compound	symmetry	case	theory	result
barium zinc hydride (BaZnH4)	#141	-	r²SCAN	nearest neighbours (Zn–H) 1.63 Å; nearest neighbours (Ba–H) 2.68 Å
La-Sc-Ir-Al compound LaScIr2Al	#119	-	r²SCAN	states at the Fermi level 0.61 per eV per atom
rubidium calcium neptunium oxide (Rb2Ca2NpO6)	#12	-	r²SCAN	sizes of spin moments (with spin-orbit coupling, Np) 0.95 μB; net spin moment (with spin-orbit coupling) 0.95 μB per formula unit
Sc-Mg-Rh compound Sc2Mg2Rh3	#166	-	r²SCAN	nearest neighbours (Sc–Rh) 2.67 Å; nearest neighbours (Mg–Rh) 2.69 Å
Pd-Pt compound PdPt4	#12	uniaxial [010] strain of +0.5%	SevenNet-l3i5 (machine-learned potential)	volume 15.7 Å³ per atom
Ti-Ta-Mn compound Ti3TaMn2	#123	-	r²SCAN	absorption of a small sphere in water (400 to 700 nm) 11 μm²/μm³; absorption of a small sphere in water (700 to 1350 nm) 5.1 μm²/μm³
W-Mn-Ir compound WMnIr2	#123	-	r²SCAN	nearest neighbours (Mn–Ir) 2.70 Å; nearest neighbours (W–Ir) 2.70 Å
MgS2O6·6H2O	#2	-	r²SCAN+SOC	valence spin splitting 0.00 meV; valence spin splitting coefficient α 0.00 eV Å; conduction spin splitting 0.00 meV; conduction spin splitting coefficient α 0.00 eV Å
SbSe	#12	ultrathin sheet, 3 layers thick	rev-vdW-DF2	cleavage energy 0.39 J/m²
gold indium oxide (AuIn3O6)	#12	(1 1 1) slab	r²SCAN	surface energy 0.84 J/m²
BaTeS3	Pnma	Cl on S's site, site 4c at 0.13 0.25 0.56	r²SCAN+rVV10 with HSE06 band edges	emission width at 300 K (hole capture at charge 0) 0.49 eV
FePt2Cu	P4/mmm	-	GGA-PBEsol	lowest optical phonon at the zone centre (negative if imaginary) 83.35 cm⁻¹
C8HCsN4O2	#2	-	r²SCAN+rVV10	elastic constant (C45) -3.1 GPa; elastic constant (C46) -0.5 GPa; elastic constant (C56) -0.5 GPa
cesium rhodium neptunium sulfide (CsRhNpS3)	#11	-	r²SCAN+rVV10	formation energy -1.40 eV per atom
Mg2VNi9	P4/mmm	-	r²SCAN	interband ε2 (0.5 eV) 50; interband ε2 (0.75 eV) 52; interband ε2 (1 eV) 71; interband ε2 (1.25 eV) 71; interband ε2 (1.5 eV) 52; interband ε2 (2 eV) 31
Ir-Mn compound Ir4Mn	#12	at 8 GPa	GGA-PBEsol	lattice constant a 4.627 Å; lattice constant b 2.669 Å; lattice constant c 10.88 Å; density 20.57 g/cm³; mean distance to the nearest neighbour 2.599 Å